Simulation summary

Q: What does DFT (r2SCAN) give for WZn2AgO6 (P1) (at 300 kelvin)?
A: The force from third-order IFCs as % of that from second-order IFCs at classical thermal displacements is 17, the Γ_4ph as a percentage of Γ_total for heat-carrying phonons is 12 and the percentage of κ_lat carried by phonon coherences is 13.

Task: estimate the DFT (r2SCAN) result for Pb2KRb2F7 (C2/m).
Answer: 4p orbital population per Rb atom (occupied states) 6.0, centroid of the occupied Rb 4p PDOS (E_VBM = 0) -9.63 eV, 3p orbital population per K atom (occupied states) 6.0, centroid of the occupied K 3p PDOS (E_VBM = 0) -12.33 eV, 6s orbital population per Pb atom (occupied states) 1.8 and centroid of the occupied Pb 6s PDOS (E_VBM = 0) -4.97 eV

Task: estimate the r²SCAN-L result for Bi2TiZr3Sb2 (P3m1).
Answer: electronic density of states near the Fermi level (within about 0.2 eV) 0.482 states/eV per atom

Task: estimate the DFT (r2SCAN) result for RhYH6 (R-3m).
Answer: net spin moment 0.00 μB per atom

Q: What does r²SCAN shifted to the HSE06 gap give for NpK2Cs3O6 (C2/m)?
A: The real part of the refractive index for E ∥ a at 589 nm is 1.88, the refractive index n_b at 589 nm is 1.88 and the index of refraction at 589 nm for light polarized perpendicular to the ab-plane is 1.91.

Q: What does hybrid DFT (HSE06) give for MnRbCsF5 (Pmmm)?
A: The theoretical VBM–CBM gap is 4.11 eV.

Task: estimate the DFT (r2SCAN) result for CuYbPbSe3 (Pnma).
Answer: Fermi-level DOS projected onto Pb 6s orbitals (per eV per Pb atom) 0.038, Fermi-level DOS projected onto Pb 6p orbitals (per eV per Pb atom) 0.050, Fermi-level DOS projected onto Yb 5d orbitals (per eV per Yb atom) 0.060, Fermi-level DOS projected onto Yb 4f orbitals (per eV per Yb atom) 2.27, Fermi-level DOS projected onto Cu 3d orbitals (per eV per Cu atom) 0.48 and Fermi-level DOS projected onto Se 4p orbitals (per eV per Se atom) 0.40

Q: What does HSE06 + spin-orbit coupling give for free carriers (electrons) in AgBS2 (I-42d)?
A: The Seebeck coefficient at 900 K and a carrier concentration of 1e+18 cm⁻³ is -511 uV/K, the Seebeck coefficient at 900 K and a carrier concentration of 1e+19 cm⁻³ is -316 uV/K and the Seebeck coefficient at 900 K and a carrier concentration of 1e+20 cm⁻³ is -142 uV/K.

Q: What does r²SCAN+rVV10 give for BOS (P1)?
A: The shear modulus of elasticity is 18.3 GPa, the elastic modulus is 46.8 GPa, the Poisson's ratio is 0.28, the density ρ is 2.22 g/cc, the bulk modulus is 15.0 GPa and the elastic anisotropy (universal index) is 43.

Task: estimate the hybrid DFT (HSE06) result for PbHgGdNa (F-43m).
Answer: theoretical VBM–CBM gap 0.00 eV

Task: estimate the DFT (r2SCAN) result for AlNaCs2H6 (R-3m).
Answer: 5p orbital population per Cs atom (occupied states) 6.0, centroid of the occupied Cs 5p PDOS (E_VBM = 0) -7.76 eV, 3p orbital population per Al atom (occupied states) 2.2, centroid of the occupied Al 3p PDOS (E_VBM = 0) -2.20 eV, 1s orbital population per H atom (occupied states) 1.4 and centroid of the occupied H 1s PDOS (E_VBM = 0) -1.61 eV

Q: What does PET-MAD-S 1.6 (machine-learned potential) give for GeSi5 (Imm2) (uniaxial strain ε = -1.5% along [010])?
A: The cell volume per atom is 20.4 Å3/atom.

Q: What does r²SCAN+rVV10 give for C13H8O3S (C2/c)?
A: The energy above hull (E_hull) is 260 meV/atom, the cohesive energy (E_coh) is 5.37 eV/atom and the density ρ is 1.68 g/cc.

Task: estimate the r²SCAN with HSE06 band edges result for the Nd_{Na} defect in Al6NaRb2F21 (C2) (remark: further charges may be stable; By its imaginary polar vibration the perfect crystal would distort at 0 K, and these numbers are for the undistorted form).
Answer: N_unpaired (excluding 4f, q = +2) 0.00 and N_unpaired (excluding 4f, q = +1) 1

Task: estimate the DFT (r2SCAN) result for Mg5Ba (P6/mmm).
Answer: DOS at E_F 0.56 per eV per atom

Task: estimate the DFT (r2SCAN) result for FeMn3S4 (P-43m).
Answer: Curie–Weiss temperature -1600 K

Task: estimate the DFT (r2SCAN) result for Ni2YLa2B2N3 (I4/mmm).
Answer: bare intraband plasma frequency ħω_p 3.88 eV, minimum principal-axis bare plasma energy ħω_p,min 2.70 eV, lowest plasmon energy 13.05 eV, solar absorptance α_s (opaque) 56 %, light transmittance τ_v of a 10 nm layer 44 % and width of the hyperbolic frequency range 0.00 eV

Task: estimate the DFT (r2SCAN) result for Sc2RuPt (P4/mmm).
Answer: CIELAB lightness L* 76, a* coordinate in CIELAB color space 6, CIELAB yellow-blue coordinate b* 13 and CIELAB chroma C* 14

Task: estimate the DFT (r2SCAN) result for La2NiRh3Sn4 (P-4m2).
Answer: Fermi-level DOS projected onto La 5d orbitals (per eV per La atom) 0.78, Fermi-level DOS projected onto La 4f orbitals (per eV per La atom) 0.088, Fermi-level DOS projected onto Ni 3d orbitals (per eV per Ni atom) 0.84, Fermi-level DOS projected onto Rh 4d orbitals (per eV per Rh atom) 0.63, Fermi-level DOS projected onto Sn 5s orbitals (per eV per Sn atom) 0.046 and Fermi-level DOS projected onto Sn 5p orbitals (per eV per Sn atom) 0.46

Q: What does DFT (r2SCAN) give for Zn2Ru2Cr (I4/mmm)?
A: The K_0 is 164 GPa.

Task: estimate the r²SCAN with HSE06 band edges result for the N_{Si} defect in beta-silicon nitride (P6_3/m).
Answer: (2-/3-) triple acceptor level above the valence band 3.93 eV and (2-/3-) triple acceptor level below the conduction band 1.84 eV

Task: estimate the DFT (r2SCAN) result for AlZr2Si3 (Amm2).
Answer: ρ × λ (worst axis) 36.6 ×10⁻¹⁶ Ω m²

Task: estimate the r²SCAN+rVV10 with HSE06 band edges result for a Sn(100)/Sn-terminated orthorhombic perovskite-type SrSnO3(010) stack.
Answer: φ_Bn 0.71 eV

Task: estimate the r²SCAN+rVV10 result for Pm-3m SrHg(110) on F-43m SiGe(110).
Answer: shortest nearest-neighbour distance across the interface 2.86 Å and interfacial dipole -2.13 eV